{"formula": "single-layer α-In2Se3 (octahedral In down) supported on Pt (110)", "xc": "r2SCAN+rVV10", "unrelaxed W_sep [J/m^2]": 1.68, "interlayer distance [angstrom]": 2.12, "contact work function [eV]": 5.31, "VL shift on addition of the two-dimensional layer [eV]": -1.28}
{"formula": "single-layer WSSe (Se side down) supported on Cu (110)", "xc": "r2SCAN+rVV10", "unrelaxed W_sep [J/m^2]": 0.863, "interlayer distance [angstrom]": 2.363, "contact work function [eV]": 4.451}
{"formula": "monolayer PdSe2 on Ta(110)", "xc": "r2SCAN+rVV10", "remark": "the sheet didn't stay whole", "unrelaxed W_sep [J/m^2]": 5.561, "interlayer distance [angstrom]": 2.038, "contact work function [eV]": 4.987, "VL shift on addition of the two-dimensional layer [eV]": 0.309}
{"formula": "single-layer PtSe2 supported on W (111)", "xc": "r2SCAN+rVV10", "remark": "the sheet didn't stay whole", "unrelaxed W_sep [J/m^2]": 3.75, "interlayer distance [angstrom]": 1.71, "contact work function [eV]": 4.22, "VL shift on addition of the two-dimensional layer [eV]": 0.917}
{"formula": "single-layer TiS3 supported on Ag (100)", "xc": "r2SCAN+rVV10", "unrelaxed W_sep [J/m^2]": 0.785, "interlayer distance [angstrom]": 2.59, "contact work function [eV]": 4.29, "VL shift on addition of the two-dimensional layer [eV]": 0.631}
{"formula": "single-layer MoSi2N4 supported on CuZn (110)", "xc": "r2SCAN+rVV10", "unrelaxed W_sep [J/m^2]": 0.348, "interlayer distance [angstrom]": 3.433, "contact work function [eV]": 4.860, "VL shift on addition of the two-dimensional layer [eV]": -0.503}
{"formula": "single-layer MoS2 supported on 1T-TaS2", "xc": "r2SCAN+rVV10", "unrelaxed W_sep [J/m^2]": 0.309, "interlayer distance [angstrom]": 3.256, "contact work function [eV]": 5.196}
{"formula": "single-layer MoTe2 supported on NbC (100)", "xc": "r2SCAN+rVV10", "unrelaxed W_sep [J/m^2]": 0.797, "interlayer distance [angstrom]": 3.06, "contact work function [eV]": 3.68, "VL shift on addition of the two-dimensional layer [eV]": 0.244}
{"formula": "single-layer PtSe2 supported on Au (111)", "xc": "r2SCAN+rVV10", "unrelaxed W_sep [J/m^2]": 0.798, "interlayer distance [angstrom]": 2.636, "contact work function [eV]": 5.232, "VL shift on addition of the two-dimensional layer [eV]": -0.407}
{"formula": "single-layer α-In2Se3 (tetrahedral In down) supported on Ti (10-10)", "xc": "r2SCAN+rVV10", "remark": "the sheet didn't stay whole", "unrelaxed W_sep [J/m^2]": 6.33, "interlayer distance [angstrom]": 0.958, "contact work function [eV]": 3.68, "VL shift on addition of the two-dimensional layer [eV]": 1.75}
{"formula": "single-layer PbI2 supported on 1T-TaS2", "xc": "r2SCAN+rVV10", "unrelaxed W_sep [J/m^2]": 0.204, "interlayer distance [angstrom]": 3.46, "contact work function [eV]": 5.20}
{"formula": "single-layer arsenene supported on HfN (100)", "xc": "r2SCAN+rVV10", "remark": "the sheet didn't stay whole", "unrelaxed W_sep [J/m^2]": 1.84, "interlayer distance [angstrom]": 2.83, "contact work function [eV]": 2.30, "VL shift on addition of the two-dimensional layer [eV]": 1.62}
{"formula": "single-layer arsenene supported on Co (10-10)", "xc": "r2SCAN+rVV10", "remark": "the sheet didn't stay whole", "unrelaxed W_sep [J/m^2]": 1.918, "interlayer distance [angstrom]": 1.913, "contact work function [eV]": 4.800, "VL shift on addition of the two-dimensional layer [eV]": -0.399}
{"formula": "monolayer WSSe (S side down) on Mo(110)", "xc": "r2SCAN+rVV10", "unrelaxed W_sep [J/m^2]": 1.59, "interlayer distance [angstrom]": 2.38, "contact work function [eV]": 4.68, "VL shift on addition of the two-dimensional layer [eV]": -0.788}
{"formula": "single-layer PtSe2 supported on Ag (100)", "xc": "r2SCAN+rVV10", "unrelaxed W_sep [J/m^2]": 0.902, "interlayer distance [angstrom]": 2.52, "contact work function [eV]": 4.35}
{"formula": "single-layer phosphorene supported on Cu (100)", "xc": "r2SCAN+rVV10", "unrelaxed W_sep [J/m^2]": 1.572, "interlayer distance [angstrom]": 2.128, "contact work function [eV]": 4.655, "VL shift on addition of the two-dimensional layer [eV]": -0.089}